At the DFT (r2SCAN) level, Mn2Fe7 (P-3m1) shows an unscreened intraband plasma energy of 5.57 eV, a smallest principal Drude plasma energy ħω_p of 5.49 eV, an energy of the lowest-lying plasmon of 6.99 eV, a plasmonic quality factor −ε_1/ε_2 at 633 nm of 0.01, a solar absorptivity of the opaque material of 40 % and a fraction of daylight transmitted by a 10-nm-thick film of 31 %. According to r2SCAN+U, Mn5V(PO4)6 (P1) has an E above hull of 41 meV per atom and a ρ_calc of 3.42 g/cm^3. According to DFT (r2SCAN), LaAu4In3 (R-3m) has a total DOS at the Fermi energy calculated with SOC of 0.41 per eV per atom. According to r2SCAN + spin-orbit coupling, electrons in the conduction band of Ca3Ga2Ge4O14 (calcium gallogermanate) (C2) has an absolute Seebeck coefficient S(T = 300 K) at doping level N = 1e+18 cm⁻³ of -372 μV/K, an absolute Seebeck coefficient S(T = 300 K) at doping level N = 1e+19 cm⁻³ of -185 μV/K and an absolute Seebeck coefficient S(T = 300 K) at doping level N = 1e+20 cm⁻³ of -55 μV/K. According to hybrid DFT (HSE06), YCuMnGe2 (I-4m2) (+1.5% uniaxial strain along [110]) (remark: without LO-TO splitting) has a highest phonon wavenumber at q = 0 (without LO–TO splitting) of 258 cm^-1. At the DFT (r2SCAN) level, Ag15ZnIn4 (P4/mmm) shows an Ag 4d projected DOS at the Fermi level (states/eV per Ag atom) of 0.044, a Zn 3d projected DOS at the Fermi level (states/eV per Zn atom) of 0.004, an In 5s projected DOS at the Fermi level (states/eV per In atom) of 0.11 and an In 5p projected DOS at the Fermi level (states/eV per In atom) of 0.55. At the DFT (r2SCAN) level, Li4RhSnO6 (C2) shows a ⟨q_Bader⟩(Li) of 0.91 e, a ⟨q_Bader⟩(Rh) of 1.55 e, a ⟨q_Bader⟩(Sn) of 2.50 e and a ⟨q_Bader⟩(O) of -1.28 e. At the SevenNet-l3i5 (machine-learned potential) level, SrIr2B2 (Fddd) shows an enthalpy of formation of -0.62 eV per atom. At the DFT (LDA) level, Pb3SSe2 (P-3m1) (+0.75% (0001) biaxial strain) shows a lowest optical phonon frequency at Γ (imaginary shown as negative) of -34.56 cm^-1. According to DFT (r2SCAN), non-crystalline Zr0.66Al0.21Ta0.13O1.96 (remark: a learned potential made the glass) has a DC dielectric constant of 21.203. At the DFT (r2SCAN) level, Sr2Pd4Si3 (Cmce) shows a ⟨q_Bader⟩(Sr) of 1.34 e, a ⟨q_Bader⟩(Pd) of -0.73 e and a ⟨q_Bader⟩(Si) of 0.08 e. According to r2SCAN+rVV10, V4Re2Si4O25 (P-1) has an E_exf of 19.8 meV Å⁻². According to DFT (r2SCAN), the complex formed by calcium at the hafnium position and lanthanum at the hafnium position in monoclinic hafnium oxide (remark: the host may rearrange around Ca_Hf–La_Hf(0); the host may rearrange around Ca_Hf–La_Hf(-1)) has a transition level ε(0/-1) measured from the VBM of 0.14 eV. At the r2SCAN+rVV10 level, non-crystalline Al0.46Lu0.38Hf0.16O1.58 (remark: a learned potential made the glass; this method failed its lab check; its conductivities tend to be low) shows an Allen-Feldman thermal conductivity at 100 K of 0.346 W m-1 K-1, an Allen-Feldman thermal conductivity at 150 K of 0.488 W m-1 K-1, an Allen-Feldman thermal conductivity at 200 K of 0.599 W m-1 K-1, an Allen-Feldman thermal conductivity at 250 K of 0.682 W m-1 K-1, an Allen-Feldman thermal conductivity at 400 K of 0.823 W m-1 K-1 and an Allen-Feldman thermal conductivity at 500 K of 0.868 W m-1 K-1. According to r2SCAN+rVV10, La8Si3Sb3 (C2) has a bare plasma frequency ω_pl of 1.86 eV, a square root of the mean-square Fermi velocity of 1.98 ×10⁵ m/s, a bulk resistivity × electron mean free path of 30.8 ×10⁻¹⁶ Ω m², a plasma frequency along the direction where it is lowest of 1.29 eV, a largest intraband plasma frequency of 2.25 eV and an electrical resistivity times electron mean free path (ρ·λ) for transport along the best axis of 22.5 ×10⁻¹⁶ Ω m². According to r2SCAN + spin-orbit coupling, mobile holes (h⁺) in CdBeSe2 (Cm) has a peak thermoelectric power factor per relaxation time at 300 K of 6.3 ×10¹⁰ W/(m K² s), a peak thermoelectric power factor per relaxation time at 600 K of 18 ×10¹⁰ W/(m K² s) and a peak thermoelectric power factor per relaxation time at 900 K of 29 ×10¹⁰ W/(m K² s). At the the study of doping limits (r2SCAN+rVV10, against HSE06's band edges) level, MgHg3Se4 (P-43m) shows an n-type doping limit (E_CBM − E_F) of -0.57 eV, a lowest Fermi level attainable by p-type doping, referenced to the VBM of 0.07 eV and a higher of the two doping limits, each measured into the gap from its band edge of 0.07 eV. According to hybrid DFT (HSE06), MgAl2SnP4 (I-4) has a calculated energy gap of 2.17 eV. At the DFT (r2SCAN) level, alpha-yttrium fluorosulfide shows a peak center of the strongest Raman line of 273 cm^-1, an area % of the strongest Raman peak of 39, a scattering efficiency of the most intense Raman band of 150 ×10⁻⁹ per cm per sr, a summed Raman efficiency ΣS_i (all peaks) of 390 ×10⁻⁹ per cm per sr and an orientationally averaged clamped-ion permittivity of 5.34. At the DFT (r2SCAN) level, GeO2 (Ama2) (at 300 K) shows a cubic anharmonicity of the forces at classical thermal amplitudes as a percentage of the harmonic term of 15. At the r2SCAN+rVV10 level, K3Tl3CaI8 (R-3m) shows a potassium 3p occupation number per atom of 6.0, an occupied K 3p band centre relative to the VBM of -12.93 eV, a thallium 6s occupation number per atom of 2.0, an occupied Tl 6s band centre relative to the VBM of -3.79 eV, a thallium 6p occupation number per atom of 0.9 and an iodine 5p occupation number per atom of 5.5. At the hybrid DFT (HSE06) level, body-centered cubic silver phosphate shows a calculated direct gap E_g^dir of 1.91 eV and a calculated energy gap including spin-orbit interaction of 1.76 eV. According to MACE-MPA-0 (machine-learned potential), BaMn2Sb2 (I4/mmm) (ε = +3% along [100], all other strain components zero) (remark: not the ground state; without LO-TO splitting) has a highest phonon wavenumber at q = 0 (without LO–TO splitting) of 163 cm^-1. According to r2SCAN+rVV10 shifted to the HSE06 gap, CsYS4 (P4/nbm) has an ordinary-ray index of refraction at a wavelength of 589 nm of 2.53 and a refractive index for 589 nm light polarised parallel to the c-axis of 2.21. According to r2SCAN+rVV10, a Pnma Ca2Sn(001)/Fm-3m SrO(100) stack has a separation work of 0.63 J m-2, a shortest nearest-neighbor distance across the interface of 2.36 Å and an interface dipole potential of 2.18 eV. According to HSE06 + spin-orbit coupling, electrons in the conduction band of SrAlSiN3 (P21) has an absolute Seebeck coefficient S(T = 300 K) at doping level N = 1e+18 cm⁻³ of -536 μV/K, an absolute Seebeck coefficient S(T = 300 K) at doping level N = 1e+19 cm⁻³ of -342 μV/K, an absolute Seebeck coefficient S(T = 300 K) at doping level N = 1e+20 cm⁻³ of -178 μV/K and an absolute Seebeck coefficient S(T = 300 K) at doping level N = 1e+21 cm⁻³ of -81 μV/K. At the r2SCAN+U+rVV10 level, Rb2MoI2Cl4 (I4/mmm) shows an enthalpy of formation of -1.43 eV per atom. At the r2SCAN with HSE06 band edges level, Si on Al's site in Al2MoO6 (P42/mnm) (in the growth that favours it most) (remark: further charges may be stable) shows a formation energy in the +1 charge state with the Fermi level at the valence band maximum of -1.38 eV. According to DFT (r2SCAN), AgPtF4 (I4/mcm) has an enthalpy of formation of -1.30 eV per atom. According to hybrid DFT (HSE06), a lithium interstitial defect in silicon-I has a transition level ε(+1/0) measured from the VBM of 1.12 eV and a transition level ε(+1/0) measured down from the CBM of 0.03 eV. In experiments on Si (Fd-3m), the defect level below the conduction band is 0.034 eV (for Li, donor, interstitial) and the defect level below the conduction band is 0.03 eV (for Li, interstitial donor). According to DFT (r2SCAN), Zr4SnSi (P4/mcc) has a V_zz(Si) of 5.05 ×10²¹ V/m² and an EFG asymmetry parameter η at the Si site of 0.00. At the DFT-PBEsol level, Hf3TiFe8 (R3m) (-1.5% (10-10) biaxial strain) (remark: doubtful) shows a strain along the (10-10) plane normal of 1.236 %.